Calculated properties

When Na7VO6 (space group Pna21) is calculated with r²SCAN, the cell volume V is 786.8 Å³, the number of formula units Z is 4 and the volume per atom is 14.05 Å³.
We ran HSE06+D3 on Ag2HgSI2 (space group Cmc21) and found that its cell volume V (Z = 4) is 716.9 Å³.
We ran PBEsol on BaMgH₂O₂At₂ (space group Cm) and found that its cell volume V is 372.8 Å³ and its number of formula units Z is 2.
When zinc(II) oxide (space group P4/mmm) is calculated with rev-vdW-DF2, the cell volume V is 28.86 Å³, the number of atoms in the cell is 2 and the volume per atom is 14.43 Å³.
We ran PET-OMat-S (machine-learned potential) on HfSi₂C₃ (space group P3m1) and found that its cell volume V (6 atoms) is 74.12 Å³.
We ran PET-OMAD-S (machine-learned potential) on rock-salt NaCl and found that its cell volume V is 176.6 Å³ and its number of atoms in the cell is 8.
We ran LDA on Ti₂Ir₂SiGe (space group P6̄m2) and found that its cell volume V is 85.50 Å³ and its number of formula units Z is 1.
We ran r2SCAN+rVV10 on Rb₃HTe (space group Pm3̄m) and found that its cell volume V is 170.3 Å³ and its number of formula units Z is 1.
When Al₄P₃N (space group Pm3̄m) is calculated with PET-OMAD-S (machine-learned potential), the cell volume V is 114.0 Å³ and the number of atoms in the cell is 8.
We ran r²SCAN on ZrIn₃N₄ (space group Pm3̄m) and found that its cell volume V (8 atoms) is 102.7 Å³ and its volume per atom is 12.84 Å³.
We ran PBE0 on Na2TiNbSi2O8(PO4) (space group Cc) and found that its cell volume V (Z = 4) is 978.9 Å³.
When Zr₅Cd (space group Cmmm) is calculated with PET-OMat-S (machine-learned potential), the cell volume V is 272.1 Å³, the number of formula units Z is 2 and the volume per atom is 22.67 Å³.
We ran r²SCAN on Ge₃SeTe₂ (space group Pmmn) and found that its cell volume V (12 atoms) is 309.6 Å³.
We ran r²SCAN on Fe₂CoPt₃ (space group P2/m) and found that its cell volume V (Z = 1) is 82.51 Å³.
When Sn₂CSi (space group R3m) is calculated with PBEsol, the cell volume V (hexagonal axes, Z = 3) is 252.5 Å³.
When In3AlN2Sb2 (space group Pmm2) is calculated with r2SCAN+SOC, the cell volume V is 178.5 Å³ and the number of formula units Z is 1.